Simulation summary

Hf3Ti2NbN6 [Cm]
functional: anisotropic Eliashberg theory in r2SCAN
superconducting temperature by anisotropic Eliashberg theory in r2SCAN: 11.1 K

orthorhombic Ga8Ag3Na3 [Immm, orthorhombic]
functional: anisotropic Eliashberg theory in r2SCAN
superconducting temperature by anisotropic Eliashberg theory in r2SCAN: 1.0 K

HoRh4B4 [P42/nmc]
functional: anisotropic Eliashberg theory in r2SCAN
superconducting temperature by anisotropic Eliashberg theory in r2SCAN: 13.5 K
measured: HoRh4B4 (B4LuRh4 type, Ccce): superconducting temperature = 1.4 K